First-principles data

indium vanadate-III (InVO4) | DFT (PBEsol) | lowest optical phonon at the zone centre (negative if imaginary) 101.9 cm⁻¹ | mean linear thermal expansion coefficient at 300 K 4.813 10⁻⁶/K | mean Grüneisen parameter at 300 K 0.479 | heat capacity at constant pressure at 300 K 111.42 J/(mol K) | entropy at 298.15 K 118.02 J/(mol K)